With r²SCAN, we obtain for YPtGa2 [Cmcm] a mean Bader atomic volume of yttrium of 15.0 Å^3, a mean Bader atomic volume of platinum of 24.7 Å^3 and a mean Bader atomic volume of gallium of 16.8 Å^3.